At the r2SCAN meta-GGA level, Ba₃Sr₃Mo₂N₈ [P2₁2₁2₁] shows an occupation n_5p per Ba atom of 5.9, a normalized first moment of the occupied Ba 5p projected density of states about the VBM of -11.90 eV, an occupation n_4d per Mo atom of 4.1, a normalized first moment of the occupied Mo 4d projected density of states about the VBM of -2.93 eV, an occupation n_2p per N atom of 4.4 and a normalized first moment of the occupied N 2p projected density of states about the VBM of -1.43 eV.

According to r2SCAN meta-GGA, V₂CoPt₈ [C2/m] has an occupation n_3d per V atom of 3.8, a V 3d-band center vs. EF (occupied states) of -2.41 eV, an occupation n_3d per Co atom of 7.6, a Co 3d-band center vs. EF (occupied states) of -2.50 eV, an occupation n_5d per Pt atom of 8.9 and a Pt 5d-band center vs. EF (occupied states) of -3.78 eV.